DFT results

HISS predicts that Ni2PtAl3 [Cmmm, no. 65] has a conventional cell volume (Z = 2) of 150.7 Å³.

DFT-HSE06 gives YRhAu2 [P4/mmm, no. 123] a conventional cell volume (Z = 1) of 72.19 Å³ and a volume per atom of 18.05 Å³.